Simulation summary

With r²SCAN, we obtain for 57R-SiC in R3m a largest component of the Pockels tensor of 0.29 pm/V, a maximum electro-optic figure of merit n³r of 4.92 pm/V and a max. EO figure of merit n³r/εr (εr parallel to the field) of 0.50 pm/V.

With r²SCAN, we obtain for Ge3SiO8 in P3_221 a largest component of the Pockels tensor of 0.85 pm/V, a maximum electro-optic figure of merit n³r of 3.89 pm/V and a max. EO figure of merit n³r/εr (εr parallel to the field) of 0.71 pm/V.

With r²SCAN, we obtain for MgZnS2 in R3m a largest component of the Pockels tensor of 1.36 pm/V, a maximum electro-optic figure of merit n³r of 13.4 pm/V and a max. EO figure of merit n³r/εr (εr parallel to the field) of 1.77 pm/V.

With r2SCAN and r2SCAN+rVV10, we obtain for ZnBeTe2 in Pmc2_1 a largest component of the Pockels tensor of 2.22 pm/V, a maximum electro-optic figure of merit n³r of 44.9 pm/V and a max. EO figure of merit n³r/εr (εr parallel to the field) of 4.76 pm/V.

With r2SCAN and r2SCAN+rVV10, we obtain for ErAgTe2 in P-421m a largest component of the Pockels tensor of 1.17 pm/V, a maximum electro-optic figure of merit n³r of 35.5 pm/V and a max. EO figure of merit n³r/εr (εr parallel to the field) of 1.97 pm/V.

Calculations on BaCaAl4O8 in Imm2 with r²SCAN yield a largest component of the Pockels tensor of 1.01 pm/V, a maximum electro-optic figure of merit n³r of 4.96 pm/V and a max. EO figure of merit n³r/εr (εr parallel to the field) of 0.48 pm/V.

Calculations on Ag2Ga2Te3S in C2 with r2SCAN and r2SCAN+rVV10 yield a largest component of the Pockels tensor of 6.63 pm/V, a maximum electro-optic figure of merit n³r of 181 pm/V and a max. EO figure of merit n³r/εr (εr parallel to the field) of 15.3 pm/V.

With r2SCAN and r2SCAN+rVV10, we obtain for Cu(C4H4N2)(SCN) in P21 a largest component of the Pockels tensor of 6.29 pm/V, a maximum electro-optic figure of merit n³r of 43.3 pm/V and a max. EO figure of merit n³r/εr (εr parallel to the field) of 8.21 pm/V.

Calculations on ZnIn3AsTe4 in P1 with r2SCAN and r2SCAN+rVV10 yield a largest component of the Pockels tensor of 6.31 pm/V, a maximum electro-optic figure of merit n³r of 180 pm/V and a max. EO figure of merit n³r/εr (εr parallel to the field) of 14.5 pm/V.

Calculations on BaNb2O6 in C222_1 with r²SCAN yield a largest component of the Pockels tensor of 12.3 pm/V, a maximum electro-optic figure of merit n³r of 137 pm/V and a max. EO figure of merit n³r/εr (εr parallel to the field) of 2.21 pm/V.

Calculations on CaAu2GeSe2S2 in C2 with r2SCAN and r2SCAN+rVV10 yield a largest component of the Pockels tensor of 1.83 pm/V, a maximum electro-optic figure of merit n³r of 32.1 pm/V and a max. EO figure of merit n³r/εr (εr parallel to the field) of 3.84 pm/V.

With r²SCAN, we obtain for BiZn2ScO6 in R3 a largest component of the Pockels tensor of 5.79 pm/V, a maximum electro-optic figure of merit n³r of 66.6 pm/V and a max. EO figure of merit n³r/εr (εr parallel to the field) of 2.97 pm/V.

Calculations on Ag2AlSbTe4 in I-4 with r2SCAN and r2SCAN+rVV10 yield a largest component of the Pockels tensor of 3.08 pm/V, a maximum electro-optic figure of merit n³r of 110 pm/V and a max. EO figure of merit n³r/εr (εr parallel to the field) of 7.09 pm/V.

With r2SCAN and r2SCAN+rVV10, we obtain for MgCdTe2 in P-4m2 a largest component of the Pockels tensor of 4.23 pm/V, a maximum electro-optic figure of merit n³r of 62.8 pm/V and a max. EO figure of merit n³r/εr (εr parallel to the field) of 7.25 pm/V.

Calculations on CoAl3O6 in R3 with r2SCAN and r2SCAN+U yield a largest component of the Pockels tensor of 1.73 pm/V, a maximum electro-optic figure of merit n³r of 14.6 pm/V and a max. EO figure of merit n³r/εr (εr parallel to the field) of 1.45 pm/V.